ZrNbSr2O6 [P4/mmm] by DFT (LDA) -> volume of the conventional unit cell (Z = 1) 132.6 Å³
tantalum nickel sulfide (Ta2NiS5) [Cmcm] by RPBE (remark: it relaxed far from the starting structure) -> unit cell volume (32 atoms) 838.4 Å³
HfNbSiO6 [Imm2] by DFT-PBE -> unit cell volume (18 atoms) 178.8 Å³, volume per atom 9.931 Å³
Zn4HgS5 [R3m] by Stillinger-Weber (force field) -> unit cell volume (hexagonal axes) 624.0 Å³, number of formula units Z 3, volume per atom 20.80 Å³
Al4Ga2InSc3P10 [C2] by DFT-PBEsol -> cell volume V 890.0 Å³, number of atoms in the cell 40, volume per atom 22.25 Å³
GaBNP [P-6m2] by SevenNet-0+D3(BJ) (machine-learned potential) (remark: doubtful: it relaxed to a cell whose proportions differ from the given one's by over 8%) -> volume of the unit cell 56.10 Å³, number of formula units Z 1
Cu2ZnSiTeSe3 [Cm] by r²SCAN+rVV10 -> unit-cell volume (16 atoms) 354.1 Å³, volume per atom 22.13 Å³
magnesium orthogermanate (Mg2GeO4) [P-3m1] by DFT-PBEsol -> volume of the unit cell 154.1 Å³, number of atoms in the cell 14
Cu2MoO5 [I41/a] by r²SCAN+U -> conventional cell volume (Z = 4) 375.0 Å³
CoSiF8 [P-43m] by r²SCAN+U -> unit-cell volume 159.4 Å³, number of atoms in the cell 10
CsCuTe [Cmcm] by HSEsol -> unit-cell volume (12 atoms) 474.4 Å³, volume per atom 39.53 Å³
Fe4MoTa [P-3m1] by EAM (force field) -> cell volume V 157.1 Å³, number of atoms in the cell 12
Be2HgZnTe2Se2 [Cm] by MACE-MPA-0+D3(BJ) (machine-learned potential) -> conventional cell volume 756.5 Å³, number of formula units Z 4
Cs2KNaOI2 [Immm] by DFT (r2SCAN) -> volume of the conventional unit cell 533.0 Å³, number of atoms in the cell 14
PtTiSSe3 [Pm] by BEEF-vdW -> conventional cell volume (Z = 1) 139.3 Å³, volume per atom 23.22 Å³
α-zirconium diiodide [P21/m] by r²SCAN+rVV10 -> volume of the conventional unit cell (Z = 4) 385.9 Å³
AlNi5Fe2 [P4/mmm] by DFT (r2SCAN) -> unit-cell volume 88.72 Å³, number of atoms in the cell 8
PNH3Cl3 [P21/m] by r²SCAN+D4 -> unit cell volume 253.4 Å³, number of atoms in the cell 16
Bi2Sr8Te5 [I4/mmm] by r²SCAN+rVV10 -> unit cell volume (30 atoms) 1217 Å³
AgLiPd6Pt4 [I4/mmm] by r²SCAN+rVV10 -> cell volume V 355.7 Å³, number of atoms in the cell 24
V2AlTe4 [Fd-3m] by r²SCAN+rVV10 -> volume of the conventional unit cell 1510 Å³, number of formula units Z 8, volume per atom 26.97 Å³
Y2CuSe [Cmcm] by DFT (r2SCAN) -> volume of the conventional unit cell 368.3 Å³, number of formula units Z 4
Zn4MgTe5 [I-4m2] by MS-PBEl -> volume of the conventional unit cell 600.6 Å³, number of formula units Z 2
VOSe [P2/m] by r²SCAN+rVV10 -> conventional cell volume (Z = 24) 1133 Å³